Compound	Symmetry	Functional	Result
zirconium molybdenum oxide ZrMoO5	C2/c, #15	DFT-r2SCAN	electron DOS effective mass 1.4 m_e; CB effective density of states at 300 K 4.1e+19 cm^-3; energy difference between the first and second conduction bands 0.35 eV; hole effective mass 0.67 m_e; valence band DOS mass 5.5 m_e; VB effective density of states at 300 K 3.3e+20 cm^-3
sodium strontium rhenium nitride NaSr2ReN4	P2_1/m, #11	DFT-r2SCAN	electron DOS effective mass 1.1 m_e; CB effective density of states at 300 K 2.9e+19 cm^-3; energy difference between the first and second conduction bands 0.71 eV; hole effective mass 2.3 m_e; valence band DOS mass 5.8 m_e; VB effective density of states at 300 K 3.5e+20 cm^-3
K2PmDySe4	P2/m	r2SCAN+rVV10	electron DOS effective mass 1.0 m_e; CB effective density of states at 300 K 2.6e+19 cm^-3; energy difference between the first and second conduction bands 0.02 eV; hole effective mass 0.72 m_e; valence band DOS mass 1.3 m_e; VB effective density of states at 300 K 3.8e+19 cm^-3
C18H17NO3S	P-1	r2SCAN+rVV10	electron DOS effective mass 6.3 m_e; CB effective density of states at 300 K 3.9e+20 cm^-3; energy difference between the first and second conduction bands 0.01 eV; hole effective mass 7.1 m_e; valence band DOS mass 6.6 m_e; VB effective density of states at 300 K 4.2e+20 cm^-3
thallium indium gallium bromide Tl2InGaBr4	P2/m, #10	r2SCAN+rVV10	electron DOS effective mass 0.42 m_e; CB effective density of states at 300 K 6.7e+18 cm^-3; energy difference between the first and second conduction bands 0.04 eV; hole effective mass 0.34 m_e; valence band DOS mass 0.50 m_e; VB effective density of states at 300 K 8.8e+18 cm^-3
K2RuCl4F2	C2/m, #12	DFT-r2SCAN	electron DOS effective mass 22 m_e; CB effective density of states at 300 K 2.6e+21 cm^-3; ΔE to next CB (same spin) 0.00 eV; hole effective mass 4.9 m_e; valence band DOS mass 11 m_e; VB effective density of states at 300 K 9.6e+20 cm^-3
indium aluminum chromium sulfide In2AlCrS6	C2/c, #15	DFT-r2SCAN	electron DOS effective mass 2.9 m_e; CB effective density of states at 300 K 1.2e+20 cm^-3; ΔE to next CB (same spin) 0.12 eV; hole effective mass 1.3 m_e; valence band DOS mass 1.7 m_e; VB effective density of states at 300 K 5.3e+19 cm^-3
rubidium cerium samarium selenide Rb3CeSm3Se8	R-3m, #166	r2SCAN+rVV10	electron DOS effective mass 28 m_e; CB effective density of states at 300 K 3.8e+21 cm^-3; energy difference between the first and second conduction bands 0.16 eV; hole effective mass 1.1 m_e; valence band DOS mass 2.2 m_e; VB effective density of states at 300 K 8.3e+19 cm^-3
UH2Cl2	R-3m, #166	r2SCAN+rVV10	electron DOS effective mass 6.5 m_e; CB effective density of states at 300 K 4.2e+20 cm^-3; ΔE to next CB (same spin) 0.28 eV; energy separation to the opposite-spin conduction band minimum 0.89 eV; hole effective mass 2.7 m_e; valence band DOS mass 3.7 m_e
lithium calcium nitride Li4CaN2	I4_1/amd, #141	DFT-r2SCAN	electron DOS effective mass 0.33 m_e; CB effective density of states at 300 K 4.8e+18 cm^-3; energy difference between the first and second conduction bands 1.23 eV; hole effective mass 3.4 m_e; valence band DOS mass 6.5 m_e; VB effective density of states at 300 K 4.2e+20 cm^-3
TlAg2CrCl8	P2/m	r2SCAN+U+rVV10	electron DOS effective mass 0.62 m_e; CB effective density of states at 300 K 1.2e+19 cm^-3; ΔE to next CB (same spin) 0.85 eV; hole effective mass 3.8 m_e; valence band DOS mass 7.1 m_e; VB effective density of states at 300 K 4.8e+20 cm^-3
NaCa2LaS4	P2/m	DFT-r2SCAN	electron DOS effective mass 0.80 m_e; CB effective density of states at 300 K 1.8e+19 cm^-3; energy difference between the first and second conduction bands 1.56 eV; hole effective mass 1.4 m_e; valence band DOS mass 1.9 m_e; VB effective density of states at 300 K 6.5e+19 cm^-3
SrAu2Te2	I41/amd	r2SCAN+rVV10	electron DOS effective mass 0.57 m_e; CB effective density of states at 300 K 1.1e+19 cm^-3; energy difference between the first and second conduction bands 0.00 eV; hole effective mass 0.58 m_e; valence band DOS mass 0.92 m_e; VB effective density of states at 300 K 2.2e+19 cm^-3
potassium iridium silver hydride K2IrAgH6	P-3m1, #164	DFT-r2SCAN	electron DOS effective mass 1.5 m_e; CB effective density of states at 300 K 4.7e+19 cm^-3; energy difference between the first and second conduction bands 0.86 eV; hole effective mass 15 m_e; valence band DOS mass 34 m_e; VB effective density of states at 300 K 4.9e+21 cm^-3
francium manganese iron fluoride FrMnFeF6	Imma, #74	r2SCAN+U	electron DOS effective mass 8.0 m_e; CB effective density of states at 300 K 5.7e+20 cm^-3; ΔE to next CB (same spin) 0.01 eV; energy separation to the opposite-spin conduction band minimum 2.64 eV; hole effective mass 2.5 m_e; valence band DOS mass 1.9 m_e
Rb4La3BiS8	R-3m	r2SCAN+rVV10	electron DOS effective mass 1.3 m_e; CB effective density of states at 300 K 3.7e+19 cm^-3; energy difference between the first and second conduction bands 0.00 eV; hole effective mass 1.8 m_e; valence band DOS mass 7.0 m_e; VB effective density of states at 300 K 4.7e+20 cm^-3
silver indium hafnium telluride Ag3InHfTe4	P-43m, #215	r2SCAN+rVV10	electron DOS effective mass 1.3 m_e; CB effective density of states at 300 K 3.6e+19 cm^-3; energy difference between the first and second conduction bands 0.47 eV; hole effective mass 1.7 m_e; valence band DOS mass 7.5 m_e; VB effective density of states at 300 K 5.1e+20 cm^-3